Computed values

Compound	Space group	Theory	Volume of the conventional unit cell [Å³]	Number of atoms in the cell	Volume per atom [Å³]
Fe2Co2NiIrAl2	P-4m2	r2SCAN meta-GGA	97.76	8	12.22